DFT results

| Formula | Space group | Functional | Remark | Result |
|---|---|---|---|---|
| CsPt2Se3 | R-3m | LAK | - | unit cell volume (hexagonal axes, Z = 6) 1075 Å³ |
| Zr5PtZn4 | P4/mmm | r2SCAN | - | cell volume V 184.1 Å³; number of formula units Z 1; volume per atom 18.41 Å³ |
| rhombohedral SrCaNF | R3m | HSE06 | - | cell volume V (hexagonal axes) 206.5 Å³; number of atoms in the cell 12 |
| chalcopyrite CuAlS$_{2}$ | I$\bar{4}$2d | Hartree-Fock | - | volume of the conventional unit cell (16 atoms) 339.0 Å³; volume per atom 21.19 Å³ |
| MgGa2SnN4 | Pc | r2SCAN+rVV10 | - | volume of the conventional unit cell 199.5 Å³; number of formula units Z 2 |
| CrGe4 | Im-3m | r2SCAN | - | unit cell volume 184.3 Å³; number of atoms in the cell 10 |
| tetragonal La$_{2}$GeS | I4$_{1}$/amd | r2SCAN | - | unit cell volume (16 atoms) 454.4 Å³ |
| cubic PdAl$_{2}$ | Fm$\bar{3}$m | LDA | - | conventional cell volume (12 atoms) 200.1 Å³; volume per atom 16.67 Å³ |
| rhombohedral Y$_{3}$Fe$_{2}$Co$_{6}$Ni | R$\bar{3}$m | PET-OMat-S (machine-learned potential) | - | volume of the unit cell (hexagonal axes, Z = 3) 524.2 Å³; volume per atom 14.56 Å³ |
| rhombohedral Cu$_{4}$Mg$_{3}$MoO$_{8}$ | R$\bar{3}$m | HSE06 | - | cell volume V (hexagonal axes, Z = 3) 559.7 Å³ |
| trigonal YbCl$_{2}$ | P$\bar{3}$m1 | HSE06+D3 | - | unit cell volume 81.39 Å³; number of formula units Z 1 |
| orthorhombic Mg$_{3}$Pd$_{3}$Au$_{2}$ | Pbam | r2SCAN | - | volume of the conventional unit cell (Z = 2) 256.6 Å³ |
| cubic WCo$_{4}$Al | F$\bar{4}$3m | HSE06 | doubtful | volume of the conventional unit cell 313.1 Å³; number of formula units Z 4 |
| Pb3 S1 Se1 Te1 | #156 | r2SCAN | - | unit-cell volume (Z = 1) 235.3 Å³ |
| orthorhombic Cd$_{3}$SiAs$_{6}$ | Pnn2 | r2SCAN+rVV10 | - | cell volume V 516.2 Å³; number of atoms in the cell 20 |
| anti-Ruddlesden-Popper Sr$_{4}$Sb$_{2}$O | I4/mmm | PBEsol | - | unit cell volume 414.9 Å³; number of atoms in the cell 14 |